Calculated properties

Formula & Space group & System & Functional & Result \\
\hline
Zn0.364Cd0.636S & F-43m & random alloy & HSE06 hybrid DFT & calculated Eg (with SOC) 2.41 eV; calculated bandgap bowing coefficient b 0.61 eV \\
La2HfO5 (lanthanum hafnium oxide) & C2/c & - & DFT (PBEsol) & ε(0) 24.2 \\